Tb$_{3}$Si$_{2}$S$_{8}$I (001) in C2/c, #15, Si-terminated, with S beneath, from the bulk band edges | DFT-HSE06 (remark: 4f levels left out) | surface ionization energy: 7.15 eV
BeCN$_{2}$ in Cmc2$_{1}$, #36 | DFT-r2SCAN | formation energy: -0.60 eV per atom
C$_{5}$H$_{10}$ErNO$_{8}$ in P2$_{1}$, #4 | r²SCAN+rVV10 | elastic constant (C11): 92.6 GPa | elastic constant (C12): 28.4 GPa | elastic constant (C13): 33.5 GPa | elastic constant (C22): 53.7 GPa | elastic constant (C23): 36.8 GPa | elastic constant (C33): 54.7 GPa
CuPd$_{3}$Ca$_{2}$Si$_{4}$ in P$\bar{4}$m2, #115 | DFT-r2SCAN | quadrupole coupling size (Cu): 4.19 MHz | highest NQR line (Cu): 2.10 MHz
stannite SnHgCu$_{2}$Se$_{4}$, dilute Y impurity | DFT-r2SCAN (remark: it replaces Sn) | heat of solution at saturation: 1.40 eV | change of volume: 7.0 Å³ per solute atom
samarium trifluoride in Pnma, #62, temperature: 600 K | DFT-r2SCAN | lattice thermal conductivity within one 100 nm grain (a): 2.2 W/(m K) | lattice thermal conductivity within one 100 nm grain (b): 2.2 W/(m K) | lattice thermal conductivity within one 100 nm grain (c): 1.8 W/(m K)
niobium(IV) oxide in P2/c, #13, hole carriers | r²SCAN + SOC (remark: The undoped crystal's own electrons and holes change the coefficient by 10 μV/K or more up to 10²¹ per cm³ at 300 K, up to 10²¹ at 600 K and up to 10²¹ at 900 K, and the second set's often at heavier doping and lower temperature too. Those values, of which some even have their sign reversed, hang on the overlap, and on giving electrons and holes the same relaxation time. r2SCAN can close a real gap) | Seebeck coefficient at 900 K (doping 1e+18 per cm³): -5 μV/K | Seebeck coefficient at 900 K (doping 1e+19 per cm³): -5 μV/K | Seebeck coefficient at 900 K (doping 1e+20 per cm³): -4 μV/K | Seebeck coefficient at 900 K (doping 1e+21 per cm³): 10 μV/K
MnHf$_{4}$P$_{6}$O$_{24}$ in R$\bar{3}$, #148 | r²SCAN+U | elastic constant (C11): 207 GPa | elastic constant (C12): 97.1 GPa | elastic constant (C13): 65.1 GPa | elastic constant (C33): 124 GPa | elastic constant (C44): 48.2 GPa | elastic constant (C14): -7.1 GPa
PoAlGaS$_{4}$ in I$\bar{4}$, #82 | DFT-PBEsol | lowest optical phonon at the zone centre (negative if imaginary): 94.62 cm⁻¹ | mean electronic relative permittivity: 7.461 | long-wavelength refractive index (mean over directions): 2.731 | birefringence (extraordinary less ordinary index): -0.426
trigonal potassium lithium sulphate | DFT-r2SCAN | strongest infrared line: 1115 cm-1 | strongest infrared line's intensity: 1416 km/mol | total infrared intensity: 3395 km/mol | highest polar longitudinal frequency: 1202 cm-1
Ti$_{3}$CP in Cmcm, #63 | DFT-r2SCAN | formation energy: -1.15 eV per atom
AlFeLi$_{2}$O$_{4}$ in Pc, #7 | r²SCAN+U | energy above hull: 34 meV/atom | density: 3.15 g/cm³
Cu$_{3}$BaSi in P4/nmm, #129 | DFT-r2SCAN | reflectance (450 nm): 43 % | reflectance (550 nm): 51 % | reflectance (633 nm): 54 % | reflectance (650 nm): 54 %
Cu2O3 in Fdd2 | DFT-HSE06 | calculated band gap: 1.54 eV
Sr$_{2}$BN$_{2}$Cl in Pnma, #62 | DFT-r2SCAN | highest mode slope: 10.9 cm-1/GPa | highest mode Gruneisen parameter: 0.35 | least Gruneisen parameter of modes from 50 cm-1: -1.0 | bulk modulus: 57 GPa
Cs3CaIn2Br9 in P-3m1 | r²SCAN+rVV10 | quadrupole coupling size (In): 11.4 MHz | highest NQR line (In): 1.91 MHz
AlW$_{5}$ in C2/m, #12 | DFT-HSE06 | density of states within about 0.2 eV of the Fermi level: 0.413 states/eV per atom | shear modulus (Hill average): 139.1 GPa | Young's modulus (Hill average): 357.2 GPa | Poisson's ratio (Hill average): 0.284 | longitudinal speed of sound in a polycrystal: 5.250 km/s | transverse speed of sound in a polycrystal: 2.882 km/s
Y$_{2}$Si$_{3}$Al$_{3}$ in Pmmm, #47 | MACE-MPA-0 (machine-learned potential) | lowest optical phonon at the zone centre (negative if imaginary): -125.5 cm⁻¹
caesium hexafluoroosmate(V) in R$\bar{3}$m, #166, +1% axial strain in the [1$\bar{1}$00] direction | TPSS | largest spin moment on one atom: 1.408 μB
wurtzite beryllium monoxide, boron on the beryllium site neighboring fluorine on the oxygen site | DFT-HSE06 (remark: B_Be–F_O can rearrange into a lower defect) | transition level above valence band (-1/-2): 7.71 eV | transition level below conduction band (-1/-2): 1.87 eV
CuCeAsH in P$\bar{3}$m1, #164 | DFT-r2SCAN | interband ε2 (0.5 eV): 4.3 | interband ε2 (0.75 eV): 7.8 | interband ε2 (1 eV): 9.1 | interband ε2 (1.25 eV): 8.7 | interband ε2 (1.5 eV): 10 | interband ε2 (2 eV): 18
2H-tungsten(IV) telluride in P6$_{3}$/mmc, #194 | RPA@r²SCAN | formation energy: -0.14 eV per atom [experiment: WTe2 (Pmn21): formation enthalpy = -38 kJ/mol (single crystal, 298.15 K, fluorine combustion calorimetry)]
elpasolite BiKRb$_{2}$F$_{6}$ | DFT-HSE06 | calculated band gap: 6.13 eV
DyPtSb in F-43m, (100) surface, ending in Pt over DySb, from the bulk band edges | DFT-r2SCAN (remark: 4f levels left out) | surface electron affinity: 3.78 eV
Ti$_{4}$Cr$_{3}$FeLi$_{12}$O$_{20}$ in Pm, #6 | r²SCAN+U | density: 3.78 g/cm³ | energy above competing phases: 18 meV/atom
Ba$_{6}$TeSe$_{2}$S$_{3}$ in C2/m, #12 | r²SCAN + SOC | undoped Seebeck coefficient (best conducting, 900 K): -239 μV/K | undoped Seebeck coefficient (second, 900 K): -642 μV/K | undoped Seebeck coefficient (third, 900 K): -1089 μV/K
WMo2SSe5 in Cm | rev-vdW-DF2 | hole mass (harmonic mean over directions): 0.919 m_e
Sc6FeIn2 in P-62m | DFT-r2SCAN | reflectance (450 nm): 45 % | reflectance (550 nm): 41 % | reflectance (633 nm): 46 % | reflectance (650 nm): 46 %
CsAuCl$_{3}$(112)/GeS(001) interface | r²SCAN+rVV10 | work of separation: 0.190 J/m² | shortest distance across: 3.19 Å | interface dipole: 0.648 eV
Ba$_{2}$MgB$_{2}$O$_{6}$ in R$\bar{3}$m, #166, missing barium atom, at the allowed chemical potentials that minimize its formation energy | r²SCAN with HSE06 band edges (remark: further charges may be stable) | formation energy with Fermi level at valence band top (charge -1): 3.63 eV | formation energy with Fermi level at valence band top (charge -2): 5.11 eV
WBa$_{3}$O$_{5}$Cl$_{2}$ in Cmcm, #63 | DFT-r2SCAN | shear modulus: 16.7 GPa | Young's modulus: 44.8 GPa | Poisson ratio: 0.34 | density: 5.35 g/cm³ | hydrostatic bulk modulus: 46.2 GPa | universal anisotropy index: 2.2
Mn4CoRu in Cmmm | r²SCAN + SOC | orbital moments (spins along a, Co): 0.055 μB | orbital moments (spins along a, Ru): 0.013 μB | orbital moments (spins along c, Co): 0.055 μB | orbital moments (spins along c, Ru): 0.004 μB